GGA-PBEsol gives Co<sub>3</sub>PtN [Pm-3m] ((001)-plane biaxial strain: -1%) a density of states N(E) averaged over approximately E<sub>F</sub> ± 0.2 eV of 1.025 states/eV per atom, a spin polarization near E<sub>F</sub> of -60.87 %, a maximum site-projected spin moment of 1.496 μ_B, an elastic strain energy of 3.403 meV per atom and a mean in-plane stress σ<sub>∥</sub> (positive = tensile) of -5.277 GPa.